Simulation summary

When Cs<sub>2</sub>S(001) [Pnma] with a C(0001) [P6<sub>3</sub>/mmc] overlayer is calculated with r2SCAN+rVV10, the shortest distance across the interface is 3.35 angstrom and the dipole-induced potential shift at the interface is 1.40 eV.

We ran DFT (LDA) on BaHfP<sub>2</sub>O<sub>8</sub> in C2/m (uniaxially strained by +1.5% along [001]) and found that its calculated band-gap energy is 4.76 eV.

In the lab, Nb6Sn5 (Immm) shows a density of 8.6 g/cm³. We ran DFT-r2SCAN on Nb<sub>6</sub>Sn<sub>5</sub> in Immm and found that its crystallographic density D<sub>x</sub> is 8.64 g cm⁻³, its formation energy ΔE<sub>cp</sub> relative to the most competing phases is -12 meV/atom, its cohesion energy is 5.17 eV per atom and its DOS at E<sub>F</sub> is 0.50 per eV per atom.

We ran DFT-PBEsol on IrCo<sub>5</sub>Ni<sub>4</sub> in P3m1 and found that its magnetic moment per atom is 1.10 Bohr magnetons per atom.

When TiSnPtS6 in P3m1 is calculated with HSE06+D3(BJ), the formation energy is -0.89 eV per atom.

When an interstitial F atom next to a substitutional Mg impurity at the Zn site in InGaZnO<sub>4</sub> in P2/m (ordered alloy) is calculated with DFT-r2SCAN (remark: Mg_Zn–F_i(+1) can rearrange into a lower defect; Mg_Zn–F_i can rearrange into a lower defect; the host may rearrange around Mg_Zn–F_i(+1)), the (+1/0) CTL above the VBM is -0.16 eV.

When HfNb<sub>3</sub>Zn<sub>8</sub> in P3m1 is calculated with DFT-r2SCAN, the D(E<sub>F</sub>) with spin-orbit interaction is 0.49 per eV per atom and the spin-orbit-corrected cohesive energy E<sub>coh</sub> is 3.30 eV per atom.

When La<sub>2</sub>Ni<sub>2</sub>Au in Cmmm is calculated with DFT-r2SCAN, the formation energy is -0.52 eV per atom.

We ran DFT-r2SCAN on Ca<sub>2</sub>HfO<sub>4</sub> in Pbam and found that its wavenumber of the most intense Raman band is 643 cm^-1, its percentage of the total Raman spectral area in the strongest line is 17, its Raman efficiency (strongest line) is 26 ×10⁻⁹ per cm per sr, its total Raman scattering efficiency S is 150 ×10⁻⁹ per cm per sr and its Tr(ε<sub>∞</sub>)/3 is 3.74.

When CsNiUS<sub>3</sub> in Cmcm is calculated with r2SCAN+rVV10, the 3d-projected local density of states at the Fermi level per eV per nickel atom is 0.38, the 6d-projected local density of states at the Fermi level per eV per uranium atom is 0.078, the 5f-projected local density of states at the Fermi level per eV per uranium atom is 0.91 and the 3p-projected local density of states at the Fermi level per eV per sulfur atom is 0.058.

We ran HSE06 with spin–orbit coupling on holes in the valence band of cuprite Cu<sub>2</sub>O and found that its thermopower at 600 K for a doping level of 1e+18 cm⁻³ is 681 μV/K, its thermopower at 600 K for a doping level of 1e+19 cm⁻³ is 485 μV/K, its thermopower at 600 K for a doping level of 1e+20 cm⁻³ is 305 μV/K and its thermopower at 600 K for a doping level of 1e+21 cm⁻³ is 178 μV/K.

We ran DFT-r2SCAN on LaCo2Zn3 in Pmma and found that its volume scaling exponent of the magnetic moment is 1.22 and its inverse volume compressibility is 87.0 GPa.